{"compound": "Rb2MgSnTe4", "space_group": "I-42m, #121", "method": "r2SCAN", "C33 [GPa]": 48.57, "C44 [GPa]": 9.51, "isotropic Poisson ratio (VRH)": 0.246, "speed of sound (longitudinal, polycrystalline) [km s⁻¹]": 2.624, "polycrystalline shear wave velocity [km s⁻¹]": 1.522, "ΘD (elastic) [K]": 150.8}
{"compound": "MgHg2Se3", "space_group": "Imm2, #44", "system": "Li_{Mg}", "method": "r2SCAN+rVV10 with HSE06 band edges", "E(0/−) - E_VBM [eV]": 0.03, "E_CBM - E(0/−) [eV]": 0.94}